{"compound": "AgTi₇", "space_group": "Fm3̄m, cubic", "method": "PBEsol", "cell volume V (32 atoms) [Å³]": 531.6}
{"compound": "B2 MnZn", "space_group": "Pm-3m", "method": "SevenNet-0 (machine-learned potential)", "unit cell volume (2 atoms) [Å³]": 27.27, "volume per atom [Å³]": 13.63}
{"compound": "Heusler Mn₂VGe", "method": "PBEsol", "unit-cell volume [Å³]": 184.2, "number of atoms in the cell": 16}
{"compound": "SrGa₂Al₂", "space_group": "Imm2, orthorhombic", "method": "MACE-MPA-0 (machine-learned potential)", "volume of the unit cell [Å³]": 217.5, "number of atoms in the cell": 10, "volume per atom [Å³]": 21.75}
{"compound": "AuZn₂Pd", "space_group": "P4/mmm, tetragonal", "method": "PET-MAD-S 1.6 (machine-learned potential)", "remark": "doubtful: it relaxed to a cell whose proportions differ from the given one's by over 8%", "volume of the unit cell [Å³]": 59.17, "number of atoms in the cell": 4}
{"compound": "Sc₄B", "space_group": "I4/mmm, tetragonal", "method": "r2SCAN", "unit cell volume [Å³]": 222.0, "number of formula units Z": 2}
{"compound": "InAl₃BN₅", "space_group": "R3m, rhombohedral", "method": "r2SCAN", "unit cell volume (hexagonal axes, 30 atoms) [Å³]": 315.5, "volume per atom [Å³]": 10.52}
{"compound": "ordered SnS₀.₅Se₀.₅", "space_group": "R3̄m, rhombohedral", "method": "MACE-MPA-0 (machine-learned potential)", "volume of the unit cell (hexagonal axes, 12 atoms) [Å³]": 317.3}